Computed values

Formula; Space group; Theory; Plasma frequency ω_p [eV]; Fermi-surface rms average of v_F [×10⁵ m/s]; ρ·λ [×10⁻¹⁶ Ω m²]; Minimum plasma frequency [eV]; Maximum Drude plasma frequency [eV]; Figure of merit ρλ along the optimal transport axis [×10⁻¹⁶ Ω m²]
tetragonal Cu1 In2 Sc1; I4/mmm; r²SCAN; 4.68; 7.74; 17.9; 3.28; 5.24; 14.6